RhIrCuGe (F-43m) by r²SCAN -> energy above the hull (EAH) 33 meV atom⁻¹, energy of cohesion 5.33 eV per atom, total density of states (TDOS) at E$_{F}$ 0.31 per eV per atom, unrenormalized Sommerfeld coefficient γ$_{0}$ 2.96 mJ/(mol K²), density 13.58 g/cm³, DFT+SOC formation energy -0.238 eV per atom
SnRh$_{4}$Sc$_{3}$ (R$\bar{3}$m) by r²SCAN -> energy above the hull (EAH) 17 meV atom⁻¹, energy of cohesion 5.63 eV per atom, total density of states (TDOS) at E$_{F}$ 0.76 per eV per atom, unrenormalized Sommerfeld coefficient γ$_{0}$ 14.40 mJ/(mol K²), density 8.38 g/cm³, DFT+SOC formation energy -0.987 eV per atom
TiBeRbTe$_{3}$ (P2$_{1}$/m) by r2SCAN+rVV10 -> energy above the hull (EAH) 24 meV atom⁻¹, energy of cohesion 3.70 eV per atom, total density of states (TDOS) at E$_{F}$ 0.10 per eV per atom, unrenormalized Sommerfeld coefficient γ$_{0}$ 1.44 mJ/(mol K²), density 4.82 g/cm³, DFT+SOC formation energy -0.831 eV per atom
Y3Ir7B2 (R-3m) by r²SCAN -> energy above the hull (EAH) 32 meV atom⁻¹, energy of cohesion 7.02 eV per atom, total density of states (TDOS) at E$_{F}$ 0.85 per eV per atom, unrenormalized Sommerfeld coefficient γ$_{0}$ 23.9 mJ/(mol K²), density 14.41 g/cm³, DFT+SOC formation energy -0.800 eV per atom
ZrYSi$_{2}$ (Pmc2$_{1}$) by r²SCAN -> energy above the hull (EAH) 70 meV atom⁻¹, energy of cohesion 5.66 eV per atom, total density of states (TDOS) at E$_{F}$ 0.41 per eV per atom, unrenormalized Sommerfeld coefficient γ$_{0}$ 3.84 mJ/(mol K²), density 5.02 g/cm³
VCe$_{3}$K$_{4}$O$_{8}$ (R$\bar{3}$m) by r2SCAN+U -> energy above the hull (EAH) 86 meV atom⁻¹, total density of states (TDOS) at E$_{F}$ 0.67 per eV per atom, unrenormalized Sommerfeld coefficient γ$_{0}$ 25.4 mJ/(mol K²), density 4.73 g/cm³
BaMgAg4In2 (R-3m) by r²SCAN -> energy above the hull (EAH) 93 meV atom⁻¹, energy of cohesion 2.72 eV per atom, total density of states (TDOS) at E$_{F}$ 0.46 per eV per atom, unrenormalized Sommerfeld coefficient γ$_{0}$ 8.56 mJ/(mol K²), density 7.19 g/cm³
Y$_{8}$GeSe$_{3}$S$_{4}$ (R$\bar{3}$m) by r²SCAN -> energy above the hull (EAH) 9 meV atom⁻¹, energy of cohesion 5.58 eV per atom, total density of states (TDOS) at E$_{F}$ 0.38 per eV per atom, unrenormalized Sommerfeld coefficient γ$_{0}$ 14.6 mJ/(mol K²), density 5.24 g/cm³
PtSr$_{2}$Ba$_{2}$ (C2/m) by r2SCAN+rVV10 -> energy above the hull (EAH) 13 meV atom⁻¹, energy of cohesion 3.32 eV per atom, total density of states (TDOS) at E$_{F}$ 0.60 per eV per atom, unrenormalized Sommerfeld coefficient γ$_{0}$ 7.10 mJ/(mol K²), density 4.35 g/cm³, DFT+SOC formation energy -0.397 eV per atom
ZnAu$_{2}$Zr (Fm$\bar{3}$m) by r²SCAN -> energy above the hull (EAH) 0.0 meV atom⁻¹, energy of cohesion 4.01 eV per atom, total density of states (TDOS) at E$_{F}$ 0.38 per eV per atom, unrenormalized Sommerfeld coefficient γ$_{0}$ 3.60 mJ/(mol K²), density 12.86 g/cm³, DFT+SOC formation energy -0.530 eV per atom
TiU$_{2}$Rb$_{2}$Se$_{6}$ (C2/m) by r2SCAN+rVV10 -> energy above the hull (EAH) 25 meV atom⁻¹, energy of cohesion 4.70 eV per atom, total density of states (TDOS) at E$_{F}$ 0.24 per eV per atom, unrenormalized Sommerfeld coefficient γ$_{0}$ 6.3 mJ/(mol K²), density 5.61 g/cm³, DFT+SOC formation energy -1.529 eV per atom
In$_{2}$NiCa$_{2}$ (C2/m) by r²SCAN -> energy above the hull (EAH) 61 meV atom⁻¹, energy of cohesion 3.13 eV per atom, total density of states (TDOS) at E$_{F}$ 0.60 per eV per atom, unrenormalized Sommerfeld coefficient γ$_{0}$ 7.10 mJ/(mol K²), density 4.87 g/cm³
CrNbHf (Imma) by r²SCAN -> energy above the hull (EAH) 77 meV atom⁻¹, energy of cohesion 5.35 eV per atom, total density of states (TDOS) at E$_{F}$ 0.84 per eV per atom, unrenormalized Sommerfeld coefficient γ$_{0}$ 5.94 mJ/(mol K²), density 9.98 g/cm³, DFT+SOC formation energy 0.074 eV per atom
ZnIr$_{3}$Mg$_{2}$Y$_{3}$ (Amm2) by r²SCAN -> energy above the hull (EAH) 10 meV atom⁻¹, energy of cohesion 5.01 eV per atom, total density of states (TDOS) at E$_{F}$ 0.44 per eV per atom, unrenormalized Sommerfeld coefficient γ$_{0}$ 9.45 mJ/(mol K²), density 8.88 g/cm³, DFT+SOC formation energy -0.691 eV per atom
Ta2Nb5Mo4 (C2/m) by r²SCAN -> energy above the hull (EAH) 0.0 meV atom⁻¹, energy of cohesion 6.55 eV per atom, total density of states (TDOS) at E$_{F}$ 0.79 per eV per atom, unrenormalized Sommerfeld coefficient γ$_{0}$ 20.6 mJ/(mol K²), density 10.74 g/cm³, DFT+SOC formation energy -0.129 eV per atom
Pt6Si5 (P21/m) by r²SCAN -> energy above the hull (EAH) 0.0 meV atom⁻¹, energy of cohesion 5.93 eV per atom, total density of states (TDOS) at E$_{F}$ 0.12 per eV per atom, unrenormalized Sommerfeld coefficient γ$_{0}$ 3.1 mJ/(mol K²), density 12.94 g/cm³, DFT+SOC formation energy -0.685 eV per atom; vs measured: density = 13.373 g/cm³ (X-ray)
Sn$_{2}$GaV$_{2}$ (Cmce) by r²SCAN -> energy above the hull (EAH) 31 meV atom⁻¹, energy of cohesion 3.88 eV per atom, total density of states (TDOS) at E$_{F}$ 0.30 per eV per atom, unrenormalized Sommerfeld coefficient γ$_{0}$ 3.55 mJ/(mol K²), density 7.62 g/cm³, DFT+SOC formation energy -0.140 eV per atom
Ni$_{15}$Co$_{4}$Ge (P4/mmm) by r²SCAN -> energy above the hull (EAH) 30 meV atom⁻¹, energy of cohesion 4.66 eV per atom, total density of states (TDOS) at E$_{F}$ 0.99 per eV per atom, unrenormalized Sommerfeld coefficient γ$_{0}$ 46.8 mJ/(mol K²), density 9.19 g/cm³
ErPd2Si (Pnma) by r²SCAN -> energy above the hull (EAH) 0.0 meV atom⁻¹, total density of states (TDOS) at E$_{F}$ 0.31 per eV per atom, unrenormalized Sommerfeld coefficient γ$_{0}$ 2.96 mJ/(mol K²), density 9.88 g/cm³
AlTa$_{2}$B (P6$_{3}$/mmc) by r²SCAN -> energy above the hull (EAH) 90 meV atom⁻¹, energy of cohesion 6.94 eV per atom, total density of states (TDOS) at E$_{F}$ 0.24 per eV per atom, unrenormalized Sommerfeld coefficient γ$_{0}$ 2.28 mJ/(mol K²), density 11.05 g/cm³, DFT+SOC formation energy -0.523 eV per atom
Sr3Cu2Ge4 (C2/m) by r²SCAN -> energy above the hull (EAH) 1 meV atom⁻¹, energy of cohesion 3.76 eV per atom, total density of states (TDOS) at E$_{F}$ 0.40 per eV per atom, unrenormalized Sommerfeld coefficient γ$_{0}$ 8.55 mJ/(mol K²), density 5.29 g/cm³
Zn$_{3}$AgHf$_{2}$ (Fmmm) by r²SCAN -> energy above the hull (EAH) 72 meV atom⁻¹, energy of cohesion 3.50 eV per atom, total density of states (TDOS) at E$_{F}$ 0.69 per eV per atom, unrenormalized Sommerfeld coefficient γ$_{0}$ 9.72 mJ/(mol K²), density 10.72 g/cm³, DFT+SOC formation energy -0.161 eV per atom
La2IrGe2 (C2/m) by r²SCAN -> energy above the hull (EAH) 0.0 meV atom⁻¹, energy of cohesion 5.50 eV per atom, total density of states (TDOS) at E$_{F}$ 0.65 per eV per atom, unrenormalized Sommerfeld coefficient γ$_{0}$ 7.60 mJ/(mol K²), density 8.40 g/cm³, DFT+SOC formation energy -0.948 eV per atom
La6RuZn2 (Amm2) by r²SCAN -> energy above the hull (EAH) 54 meV atom⁻¹, energy of cohesion 3.88 eV per atom, total density of states (TDOS) at E$_{F}$ 1.02 per eV per atom, unrenormalized Sommerfeld coefficient γ$_{0}$ 21.60 mJ/(mol K²), density 6.75 g/cm³
IrMgLa$_{3}$ (P$\bar{1}$) by r²SCAN -> energy above the hull (EAH) 55 meV atom⁻¹, energy of cohesion 4.55 eV per atom, total density of states (TDOS) at E$_{F}$ 0.87 per eV per atom, unrenormalized Sommerfeld coefficient γ$_{0}$ 10.30 mJ/(mol K²), density 6.72 g/cm³, DFT+SOC formation energy -0.416 eV per atom
Ir$_{3}$La$_{8}$PTe$_{4}$ (R$\bar{3}$m) by r2SCAN+rVV10 -> energy above the hull (EAH) 31 meV atom⁻¹, energy of cohesion 5.82 eV per atom, total density of states (TDOS) at E$_{F}$ 0.63 per eV per atom, unrenormalized Sommerfeld coefficient γ$_{0}$ 23.8 mJ/(mol K²), density 7.64 g/cm³, DFT+SOC formation energy -1.411 eV per atom
ZnBa$_{2}$SbS$_{5}$ (Cmc2$_{1}$) by r2SCAN+rVV10 -> energy above the hull (EAH) 85 meV atom⁻¹, energy of cohesion 4.08 eV per atom, total density of states (TDOS) at E$_{F}$ 0.31 per eV per atom, unrenormalized Sommerfeld coefficient γ$_{0}$ 6.48 mJ/(mol K²), density 4.53 g/cm³, DFT+SOC formation energy -1.380 eV per atom
La$_{5}$BaSe$_{6}$ (C2/m) by r2SCAN+rVV10 -> energy above the hull (EAH) 28 meV atom⁻¹, energy of cohesion 5.56 eV per atom, total density of states (TDOS) at E$_{F}$ 0.54 per eV per atom, unrenormalized Sommerfeld coefficient γ$_{0}$ 15.4 mJ/(mol K²), density 6.21 g/cm³
In$_{2}$RhMg$_{2}$ (I4$_{1}$/amd) by r²SCAN -> energy above the hull (EAH) 91 meV atom⁻¹, energy of cohesion 3.01 eV per atom, total density of states (TDOS) at E$_{F}$ 0.42 per eV per atom, unrenormalized Sommerfeld coefficient γ$_{0}$ 5.00 mJ/(mol K²), density 6.00 g/cm³
BiSn$_{2}$Ga (I$\bar{4}$2d) by r2SCAN+rVV10 -> energy above the hull (EAH) 52 meV atom⁻¹, energy of cohesion 3.08 eV per atom, total density of states (TDOS) at E$_{F}$ 0.09 per eV per atom, unrenormalized Sommerfeld coefficient γ$_{0}$ 0.80 mJ/(mol K²), density 6.44 g/cm³, DFT+SOC formation energy 0.064 eV per atom
RhZn2In (I4/mmm) by r²SCAN -> energy above the hull (EAH) 100 meV atom⁻¹, energy of cohesion 2.98 eV per atom, total density of states (TDOS) at E$_{F}$ 0.27 per eV per atom, unrenormalized Sommerfeld coefficient γ$_{0}$ 2.52 mJ/(mol K²), density 9.40 g/cm³
Ga$_{2}$MnBaGe (P4/mmm) by r²SCAN -> energy above the hull (EAH) 161 meV atom⁻¹, energy of cohesion 3.30 eV per atom, total density of states (TDOS) at E$_{F}$ 0.32 per eV per atom, unrenormalized Sommerfeld coefficient γ$_{0}$ 3.75 mJ/(mol K²), density 6.08 g/cm³